Calculated properties

Formula  Space group  Theory  Result
rhombohedral UHSI  R3m  r2SCAN+rVV10  conduction-band effective mass parallel to the ab plane 5.5 mₑ
NaGe  C2/c  r2SCAN  electron effective mass m$_e$* at 10° from a 0.17 mₑ; m$_e$* (10° from c*) 0.40 mₑ; electron effective mass along the b axis 0.41 mₑ
orthorhombic CsAu$_2$PS$_4$  I222  r2SCAN+rVV10  electron effective mass along [100] 0.62 mₑ; electron effective mass along [001] 0.65 mₑ; electron effective mass along the b axis 0.68 mₑ
rhombohedral K$_2$CaZr$_3$O$_8$  R3m  r2SCAN  conduction-band effective mass parallel to the ab plane 1.6 mₑ; electron effective mass along [001] 6.4 mₑ